DFT results

1. La₂NiZnSb₄ (space group P4̄m2): MACE-MPA-0 (machine-learned potential) cell volume (8 atoms) 203.1 Å³, volume per atom 25.39 Å³
2. K2RuONBr5 (space group Pnma): r²SCAN+rVV10 volume of the unit cell (Z = 4) 1058 Å³
3. Cd₄Pd₃AuPb₄ (space group C222): PBEsol cell volume V 517.4 Å³, number of atoms in the cell 24
4. ZrSnO₄ (space group P2/c): HSE06 cell volume V (12 atoms) 145.7 Å³
5. Mo₆PtAl (space group Pm3̄): PBEsol volume of the unit cell 120.8 Å³, number of atoms in the cell 8
6. NaOH (caustic soda) (space group P2₁/c): r²SCAN+rVV10 conventional cell volume 116.2 Å³, number of formula units Z 4
7. BaSrGa2Sn2 (space group P4mm): r²SCAN+SOC unit cell volume 185.7 Å³, number of formula units Z 1
8. CsSn₂IrS₆ (space group P3̄1m): PBE unit cell volume (Z = 1) 310.5 Å³
9. CsRu₂S₂ (space group I4/mmm): PBE cell volume V 220.4 Å³, number of formula units Z 2, volume per atom 22.04 Å³
10. IrZnGa (space group Pmmm): r2SCAN volume of the unit cell (Z = 1) 50.97 Å³
11. HfRu2IrO8 (space group C2/m): MACE-MPA-0 (machine-learned potential) volume of the conventional unit cell (24 atoms) 274.6 Å³
12. SnGe (space group C2/m): GFN1-xTB (tight binding) cell volume V 451.3 Å³, number of formula units Z 8, volume per atom 28.20 Å³
13. Cu15Al4 (space group P4/mmm): PBE conventional cell volume (Z = 1) 243.0 Å³, volume per atom 12.79 Å³
14. Cd₂N₂SeS₅ (space group P1): HSE06+D3(BJ) unit cell volume 179.2 Å³, number of formula units Z 1
15. BaAg₂Se₂ (space group P3̄m1): r2SCAN volume of the conventional unit cell (5 atoms) 134.6 Å³
16. ordered Na₀.₅Li₀.₅AuF₄ (space group C2/m): WC volume of the conventional unit cell 332.8 Å³, number of atoms in the cell 24, volume per atom 13.87 Å³
17. PdAuSn₂ (space group P3̄m1): PBE unit cell volume (Z = 1) 88.28 Å³
18. Au₃Cu (space group Pmmn): r2SCAN volume of the unit cell (8 atoms) 129.4 Å³, volume per atom 16.18 Å³
19. Lu₃Co₄B₁₄ (space group Cmmm): r2SCAN cell volume (42 atoms) 366.7 Å³, volume per atom 8.730 Å³
20. Ti₃Ta₃C₄Si₂ (space group P3m1): SevenNet-0 (machine-learned potential) unit cell volume 150.8 Å³, number of formula units Z 1
21. ordered Ta₀.₂₅Nb₀.₇₅N (space group Pmmm): MACE-MPA-0 (machine-learned potential) conventional cell volume 89.05 Å³, number of atoms in the cell 8
22. ZnZr₃ (space group P6̄m2): r2SCAN unit cell volume 86.18 Å³, number of formula units Z 1, volume per atom 21.54 Å³
23. CrHfF6 (space group I4/mmm): r²SCAN+rVV10 unit cell volume 273.1 Å³, number of atoms in the cell 16
24. LaPt₃B (space group P4mm): PBEsol unit-cell volume 81.77 Å³, number of formula units Z 1, volume per atom 16.35 Å³